Simulation summary

r2SCAN run on clinopyroxene ZnSiO3 in C2/c finished: ρ = 4.24 g/cm3, energy relative to the most stable decomposition products = 28 meV atom⁻¹, cohesive energy (E_coh) = 5.40 eV/atom; vs measured: ZnSiO3 (amorphous): density = 3.86 g/cm³ (glass)
r2SCAN run on tetragonal CeIr2Sn2 in P4/nmm finished: ρ = 11.71 g/cm3, cohesive energy (E_coh) = 5.58 eV/atom, N(EF) = 0.56 per eV per atom
r2SCAN run on rhombohedral BiAuS2 in R-3m finished: ρ = 6.82 g/cm3, energy relative to the most stable decomposition products = 56 meV atom⁻¹, cohesive energy (E_coh) = 3.16 eV/atom
r²SCAN+rVV10 run on rhombohedral KAsF6 in R-3m finished: ρ = 3.51 g/cm3, cohesive energy (E_coh) = 3.85 eV/atom
PBEsol run on cubic SrNbO3 (remark: doubtful) finished: ρ = 5.848 g/cm3
r2SCAN run on cubic CeHg2Cd in Fm-3m finished: ρ = 10.98 g/cm3, cohesive energy (E_coh) = 1.94 eV/atom
r²SCAN+rVV10 run on orthorhombic ScI2Cl in Immm finished: ρ = 4.06 g/cm3, energy relative to the most stable decomposition products = 44 meV atom⁻¹, cohesive energy (E_coh) = 3.83 eV/atom
PBE run on Zr3B4Cl2 in P-3m1 finished: ρ = 4.81 g/cm3, cohesive energy (E_coh) = 6.41 eV/atom, N(EF) = 0.15 per eV per atom